| Formula | Symmetry | Theory | Remark | Mixing energy relative to MgSc and MgAg in the Pm-3m structure [meV/atom] |
|---|---|---|---|---|
| Mg4Sc3Ag | Im-3m | r2SCAN | doubtful: the cell and its end members may not have kept one structure | 62.73 |